Calculated properties

Crystal; Functional; net magnetization [Bohr magnetons per atom]; lab value
rock-salt europium sulfide; HSE06+D3; 3.50; saturation moment per atom = 3.5 μB (NaCl type, low temperature)